Computed values

Cu2Ag2Al3 (I4mm) / DFT-r2SCAN / cell volume: 206.8 Å³ / number of formula units Z: 2 / volume per atom: 14.77 Å³
Hf3Si3N8 (P-6) / DFT-PBEsol / cell volume (14 atoms): 187.2 Å³
O3-NaCoO2 (R-3m) / DFT-r2SCAN / conventional cell volume (hexagonal axes): 111.3 Å³ / number of atoms in the cell: 12 / volume per atom: 9.274 Å³
U4BC3 (C2/m) / DFT-r2SCAN / cell volume V: 228.0 Å³ / number of atoms in the cell: 16 / volume per atom: 14.25 Å³
Ni4ZrHfSi4 (Cmmm) / DFT (LDA) / unit cell volume: 260.5 Å³ / number of formula units Z: 2
Co2InSb (C2/m) / DFT-PBEsol / unit cell volume: 255.1 Å³ / number of formula units Z: 4
InCdRb3Cl6 (R-3c) / r²SCAN+rVV10 / unit-cell volume (hexagonal axes, Z = 6): 2004 Å³
Ge3As4 (P6_3/m) / DFT-PBEsol / cell volume (14 atoms): 368.6 Å³ / volume per atom: 26.33 Å³